When TiWGe in P4/nmm is calculated with vdW-DF2, the calculated band gap is 0.00 eV.
When YCo₃B₂ in P6/mmm (P = 10 GPa) is calculated with DFT (r2SCAN) (remark: without LO-TO splitting), the highest zone-center phonon is 652 cm⁻¹.
When substitutional Ag on the Al site (Ag_Al) in a-O₀.₆₃₆₄Zr₀.₁₈₁₈Al₀.₁₈₁₈ is calculated with hybrid DFT (HSE06) (remark: this method failed its lab check; a learned potential made the glass), the standard deviation over sites of the transition level above valence band (+1/0) is 0.44 eV, the standard deviation over sites of the transition level above valence band (0/-1) is 0.40 eV, the standard deviation over sites of the transition level above valence band (-1/-2) is 0.52 eV and the standard deviation over sites of the transition level above valence band (0/-2) is 0.41 eV.
When MoIrPt₂ in Pmm2 is calculated with DFT (r2SCAN), the interband ε2 (3 eV) is 25 and the interband ε2 (5 eV) is 7.8.
We ran r²SCAN with HSE06's shift on amorphous Ge68Si17Al15 oxide (remark: a learned potential made the glass) and found that its calculated Tauc gap is 4.912 eV and its refractive index at 633 nm is 1.602.
We ran DFT (r2SCAN) on Ag₂BiZnF₈ in P2/m and found that its mean spins with what they induce (Ag) is 0.50 μB.
When Eu₂In in Pnma is calculated with DFT (r2SCAN), the electrons per atom (filled shells, In 5p) is 2.2 and the band centre from the Fermi level (filled shells, In 5p) is -1.09 eV.
We ran DFT (r2SCAN) on La2PdAl7 in I41md and found that its electrons per atom (filled shells, La 5d) is 2.3, its band centre from the Fermi level (filled shells, La 5d) is -2.29 eV, its electrons per atom (filled shells, La 4f) is 0.1, its band centre from the Fermi level (filled shells, La 4f) is -1.77 eV, its electrons per atom (filled shells, Pd 4d) is 9.3 and its band centre from the Fermi level (filled shells, Pd 4d) is -4.05 eV.
We ran r²SCAN+rVV10 on C₁₂H₁₆N₄NiO₄S in C2/c and found that its hole mass (at 24° from [101]) is 4.5 m_e, its hole mass (at 23° from [10−1]) is 12 m_e and its hole mass (along b) is 44 m_e.
When the P interstitial (Pᵢ) in cubic GaAs (in the growth regime where the defect forms most readily) is calculated with r²SCAN with HSE06 band edges, the formation energy with Fermi level at valence band top (charge 0) is 3.72 eV, the formation energy with Fermi level at valence band top (charge -1) is 4.70 eV, the formation energy with Fermi level at valence band top (charge -2) is 6.60 eV and the formation energy with Fermi level at valence band top (charge -3) is 7.96 eV.
When A15 Mo₃Si (biaxially strained by +3% in the (001) plane) is calculated with DFT (LDA), the density of states within about 0.2 eV of the Fermi level is 0.533 states/eV per atom.
We ran DFT (r2SCAN) on Ta2Ni9Cu in P4/mmm and found that its elastic constant (C11) is 318 GPa, its elastic constant (C12) is 186 GPa, its elastic constant (C13) is 185 GPa, its elastic constant (C33) is 305 GPa, its elastic constant (C44) is 136 GPa and its elastic constant (C66) is 131 GPa.